- TlAg16Al8B7S32 [I-4]: B3LYP volume of the unit cell 2578 Å³, number of formula units Z 2
- Sc4HfN4 [I4/m, #87]: r2SCAN volume of the unit cell (Z = 2) 231.5 Å³
- Dy3Pt7Ge4 [C2/m, #12]: r2SCAN volume of the conventional unit cell 495.0 Å³, number of atoms in the cell 28
- PtNiAl2 [I4/mmm]: r2SCAN cell volume (16 atoms) 211.6 Å³, volume per atom 13.22 Å³
- CuAu-I-type Ga2SbAs: r2SCAN+rVV10 unit cell volume 101.6 Å³, number of formula units Z 1
- Cd2Nb2O7 [C2/m]: PBEsol unit cell volume (22 atoms) 333.1 Å³, volume per atom 15.14 Å³
- AsSeI [P2_1/c, #14]: PBEsol volume of the unit cell (Z = 4) 358.6 Å³, volume per atom 29.88 Å³
- Sr2FeF7 [P2_1/c, #14]: r2SCAN+U unit-cell volume (40 atoms) 530.0 Å³, volume per atom 13.25 Å³
- Sr2InSbO6 [C2/m, #12]: r2SCAN unit cell volume (20 atoms) 267.8 Å³, volume per atom 13.39 Å³
- Li2MnN2H2 [Ibam, #72]: r2SCAN volume of the unit cell (28 atoms) 240.2 Å³
- FeCo2Ni [P-6m2, #187]: EAM (force field) volume of the conventional unit cell (Z = 1) 44.59 Å³, volume per atom 11.15 Å³
- orthorhombic gadolinium scandium oxide: HSE06 volume of the conventional unit cell (20 atoms) 249.9 Å³, volume per atom 12.49 Å³
- δ-tungsten monocarbide: revPBE+D3 cell volume V 20.48 Å³, number of formula units Z 1
- AlGa2P3 [I-4m2, #119]: PBEsol conventional cell volume 242.7 Å³, number of atoms in the cell 12
- Sr2ZnReO6 [I4/m, #87]: r2SCAN cell volume (20 atoms) 249.6 Å³
- Zr4LiCu [Cmmm, #65]: r2SCAN volume of the unit cell (12 atoms) 238.0 Å³